Pd2AsTe [P-6m2]
functional: DFT (r2SCAN)
unit cell volume: 78.60 Å³
number of atoms in the cell: 4

AlB2-type YB2 [P6/mmm]
functional: r2SCAN+D3(BJ)-ATM
unit cell volume: 36.14 Å³
number of atoms in the cell: 3

Cs2AgScCl6 [P4/mmm]
functional: DFT (PBE)
unit cell volume (10 atoms): 310.0 Å³

Li8SeS3O16 [P1]
functional: DFT (r2SCAN)
unit cell volume (Z = 1): 334.5 Å³

rhombohedral Ag5 Br1 F4 [#166]
functional: r2SCAN+rVV10
unit cell volume (hexagonal axes, 30 atoms): 447.0 Å³

Co4Ga3Ge [Im-3m]
functional: DFT (r2SCAN)
unit cell volume: 187.4 Å³
number of formula units Z: 2
volume per atom: 11.71 Å³

tetragonal Ba1 La1 Sb1 [#139]
functional: DFT (PBEsol)
remark: doubtful: it relaxed to a cell whose proportions differ from the given one's by over 8%
unit cell volume (12 atoms): 438.1 Å³

monoclinic Ag1 In1 [#11]
functional: MS-PBEl
unit cell volume (Z = 2): 82.97 Å³
volume per atom: 20.74 Å³

Nb [Im-3m]
functional: GFN1-xTB (tight binding)
unit cell volume (2 atoms): 38.10 Å³

hexagonal Ba1 Cu2 Pd3 [#191]
functional: DFT (r2SCAN)
unit cell volume (Z = 1): 108.8 Å³

As2TeSe2 [P1]
functional: r2SCAN+D4
unit cell volume (Z = 1): 152.1 Å³

orthorhombic Al5 Ba1 Zn2 [#71]
functional: DFT (r2SCAN)
unit cell volume (Z = 2): 318.9 Å³
volume per atom: 19.93 Å³

V2Sn2S7Se [P3m1]
functional: rVV10
unit cell volume: 256.2 Å³
number of formula units Z: 1

W2Fe3P [P63/mmc]
functional: DFT (r2SCAN)
remark: doubtful
unit cell volume: 149.7 Å³
number of formula units Z: 2

rhombohedral Pd2 Rh1 [#166]
functional: DFT (r2SCAN)
unit cell volume (hexagonal axes, Z = 6): 265.5 Å³

hexagonal C2 Ga1 Mo2 Ti1 [#194]
functional: r2SCAN+SOC
unit cell volume (Z = 2): 144.3 Å³
volume per atom: 12.02 Å³

orthorhombic Ba3 S4 Sr1 Te4 Zr2 [#38]
functional: DFT (PBEsol)
unit cell volume: 842.3 Å³
number of atoms in the cell: 28

rhombohedral Bi1 Pb1 Pd3 S2 [#166]
functional: DFT (r2SCAN)
unit cell volume (hexagonal axes, Z = 3): 434.1 Å³

rhombohedral As1 Ga6 [#166]
functional: BLYP
unit cell volume (hexagonal axes): 1114 Å³
number of atoms in the cell: 42

monoclinic Ge1 O4 Si1 [#5]
functional: DFT (PBE)
unit cell volume: 382.4 Å³
number of formula units Z: 4

trigonal Ba1 Ca1 O6 P2 [#149]
functional: r2SCAN+rVV10
unit cell volume: 159.0 Å³
number of atoms in the cell: 10

orthorhombic Mo1 Nb1 Si8 Ti2 [#21]
functional: DFT (PBE)
unit cell volume (Z = 2): 339.5 Å³

SrCaMg [P-1]
functional: PET-OMat-S (machine-learned potential)
unit cell volume: 242.4 Å³
number of atoms in the cell: 6

monoclinic Al4 As1 In2 P1 Sb4 [#8]
functional: DFT (r2SCAN)
unit cell volume (24 atoms): 685.9 Å³

tetragonal Ag2 Ba1 Rb1 Te4 [#107]
functional: r2SCAN+rVV10
unit cell volume: 507.8 Å³
number of formula units Z: 2

orthorhombic O2 Sr1 Zn1 [#63]
functional: DFT (r2SCAN)
unit cell volume (16 atoms): 220.4 Å³

orthorhombic I5 In1 Tl4 [#71]
functional: PET-OMAD-S (machine-learned potential)
unit cell volume (20 atoms): 805.3 Å³
volume per atom: 40.27 Å³

tetragonal Ni2 Pr1 Si2 [#139]
functional: DFT (r2SCAN)
unit cell volume (10 atoms): 158.4 Å³

Co2PtPdCu2 [P-4m2]
functional: MACE-MPA-0 (machine-learned potential)
unit cell volume (Z = 1): 92.13 Å³

trigonal Ni3 S4 [#164]
functional: DFT (PBE)
unit cell volume: 100.9 Å³
number of formula units Z: 1
volume per atom: 14.42 Å³

orthorhombic Al3 Nb1 Pd6 Ta2 [#65]
functional: PET-OMAD-S (machine-learned potential)
unit cell volume (24 atoms): 356.7 Å³

tetragonal Al1 Ga2 In1 Sb4 [#111]
functional: DFT (r2SCAN)
unit cell volume: 244.4 Å³
number of formula units Z: 1